Calculations on PtNO2F6 in Cmmm, no. 65 (2 GPa) with TM yield a near-Fermi-level density of states (DOS, window half-width ≈ 0.2 eV) of 0.586 states/eV per atom, a spin polarization near the Fermi level of -82.42 % and a largest local spin magnetic moment μ_spin of 0.467 Bohr magnetons.

With LDA, we obtain for ScHfMo4 in F-43m, no. 216 (5 GPa) a near-Fermi-level density of states (DOS, window half-width ≈ 0.2 eV) of 0.703 states/eV per atom.

Calculations on MoNbGe2 in P-6m2, no. 187 (5 GPa) with v2-sregTM yield a near-Fermi-level density of states (DOS, window half-width ≈ 0.2 eV) of 1.279 states/eV per atom and a mean Fermi velocity ⟨vF⟩ of 2.721 10⁵ m/s.

With LDA, we obtain for Ni2B in I4/mcm (at 8 GPa) a near-Fermi-level density of states (DOS, window half-width ≈ 0.2 eV) of 0.572 states/eV per atom.

With LDA, we obtain for InAl3N2P2 in P3m1, no. 156 a near-Fermi-level density of states (DOS, window half-width ≈ 0.2 eV) of 0.079 states/eV per atom.

Calculations on Co2Pt7 in P-31m, no. 162 with SCAN+rVV10 yield a near-Fermi-level density of states (DOS, window half-width ≈ 0.2 eV) of 0.710 states/eV per atom, a spin polarization near the Fermi level of -10.66 % and a largest local spin magnetic moment μ_spin of 2.219 Bohr magnetons.

With mBEEF, we obtain for Mo3NbN4 in I4/mmm, no. 139 a near-Fermi-level density of states (DOS, window half-width ≈ 0.2 eV) of 0.684 states/eV per atom.

With GGA-PBEsol, we obtain for TiVW in I4mm, no. 107 a near-Fermi-level density of states (DOS, window half-width ≈ 0.2 eV) of 1.450 states/eV per atom, a mean Fermi velocity ⟨vF⟩ of 3.126 10⁵ m/s, a G_Hill of 42.03 GPa, a Young's modulus (Voigt–Reuss–Hill average) of 117.4 GPa, an elastic tensor component C11 of 309.4 GPa and an elastic tensor component C12 of 123.7 GPa.

Calculations on V3B2 in P4/mbm, no. 127 (+1.6% biaxial strain in (001), no Poisson relaxation) with vdW-DF3-opt2 yield a near-Fermi-level density of states (DOS, window half-width ≈ 0.2 eV) of 0.400 states/eV per atom, a strain energy per atom of 9.962 meV/atom and an average in-plane stress (tensile positive) of 9.835 GPa.

With vdW-DF2, we obtain for VS in Pnma, no. 62 ((001) in-plane biaxial strain of +0.5%) a near-Fermi-level density of states (DOS, window half-width ≈ 0.2 eV) of 0.815 states/eV per atom, a strain energy per atom of 0.170 meV/atom and an average in-plane stress (tensile positive) of 0.955 GPa.

With GGA-PBEsol, we obtain for Au2Ag3Cu2(110) surface in Cmmm, no. 65 (12.0-Å-thick slab) a near-Fermi-level density of states (DOS, window half-width ≈ 0.2 eV) of 0.293 states/eV per atom.

With r²SCAN, we obtain for GaAl3N2P2 in Cmm2, no. 35 a near-Fermi-level density of states (DOS, window half-width ≈ 0.2 eV) of 0.075 states/eV per atom.

With GGA-PBEsol, we obtain for SrPtAu4 in P-6m2, no. 187 a near-Fermi-level density of states (DOS, window half-width ≈ 0.2 eV) of 0.260 states/eV per atom.

Calculations on TiNb3(110) surface in Fm-3m, no. 225 (13.8-Å-thick slab) with GGA-PBEsol yield a near-Fermi-level density of states (DOS, window half-width ≈ 0.2 eV) of 1.586 states/eV per atom.

With MS1, we obtain for LaRu2AsP in I4mm, no. 107 a near-Fermi-level density of states (DOS, window half-width ≈ 0.2 eV) of 0.464 states/eV per atom.

With LDA, we obtain for Ta2VSiC4 in P3m1, no. 156 a near-Fermi-level density of states (DOS, window half-width ≈ 0.2 eV) of 0.396 states/eV per atom.

Calculations on Y2PtIn(110) surface in P4/mmm, no. 123 (5.0-Å-thick slab) with optB88-vdW yield a near-Fermi-level density of states (DOS, window half-width ≈ 0.2 eV) of 0.862 states/eV per atom.

With r²SCAN, we obtain for Ta2Pb in I4/mmm, no. 139 ((110) in-plane biaxial strain of -2.4%) a near-Fermi-level density of states (DOS, window half-width ≈ 0.2 eV) of 0.341 states/eV per atom, a mean Fermi velocity ⟨vF⟩ of 5.544 10⁵ m/s, a strain energy per atom of 24.33 meV/atom and an average in-plane stress (tensile positive) of -8.859 GPa.

Calculations on TaO2 in P42/mnm, no. 136 (constrained to the VO2 lattice) with WC yield a near-Fermi-level density of states (DOS, window half-width ≈ 0.2 eV) of 0.420 states/eV per atom.

With GGA-PBEsol, we obtain for HfZr3N in Pm-3m, no. 221 a near-Fermi-level density of states (DOS, window half-width ≈ 0.2 eV) of 0.824 states/eV per atom, a G_Hill of 80.35 GPa, a Young's modulus (Voigt–Reuss–Hill average) of 203.9 GPa, an elastic tensor component C11 of 235.6 GPa, an elastic tensor component C12 of 102.9 GPa and an elastic tensor component C44 of 91.32 GPa.

Calculations on Y6NiGe2 in P-62m, no. 189 ((10-10) in-plane biaxial strain of +2%) with r²SCAN yield a near-Fermi-level density of states (DOS, window half-width ≈ 0.2 eV) of 1.250 states/eV per atom, a strain energy per atom of 3.919 meV/atom and an average in-plane stress (tensile positive) of 1.377 GPa.

With r²SCAN, we obtain for Fe2PtPdNi2(110) surface in P4/mmm, no. 123 (5.6-Å-thick slab) a near-Fermi-level density of states (DOS, window half-width ≈ 0.2 eV) of 0.835 states/eV per atom and a largest local spin magnetic moment μ_spin of 3.345 Bohr magnetons.

Calculations on Mg4AuAg2 in R-3m, no. 166 with TASK yield a near-Fermi-level density of states (DOS, window half-width ≈ 0.2 eV) of 0.224 states/eV per atom.

Calculations on Pt2Sn in I4/mmm, no. 139 with rev-vdW-DF2 yield a near-Fermi-level density of states (DOS, window half-width ≈ 0.2 eV) of 0.359 states/eV per atom and a mean Fermi velocity ⟨vF⟩ of 10.27 10⁵ m/s.